CaY2Zn6 (space group P6/mmm) by r²SCAN -> spectral reflectance R(λ) at 450 nm 39 %, spectral reflectance R(λ) at 550 nm 62 %, spectral reflectance R(λ) at 633 nm 68 %, spectral reflectance R(λ) at 650 nm 70 %
K2Na2NpS4 (space group C2/m), 237Np nuclear gamma resonance (NGR) spectrum by r²SCAN+rVV10 -> isomer shift (IS) at the Np site relative to NpAl2 -2 mm/s
ilmenite-type ZnSnO3 (space group R-3), Zn(Sn) by r²SCAN with HSE06 band edges -> 0–0 transition energy for hole capture starting from charge state -2 1.79 eV, structural relaxation energy after a defect of charge -2 captures a hole 0.41 eV, average vibrational quantum for hole capture by a center of charge -2 44 meV, lower-bound Huang-Rhys factor for capture of a hole by the defect with charge -2 9.4, free-to-bound emission peak (radiative hole capture, initial q = -2) 1.38 eV
AgMg2InSe4 (space group Cm), Sn(In), in the growth limit that most favours this defect by r²SCAN+rVV10 with HSE06 band edges (remark: further charges may be stable) -> defect formation energy at the valence band maximum (q = +1) -0.06 eV, defect formation energy at the valence band maximum (q = -1) 1.82 eV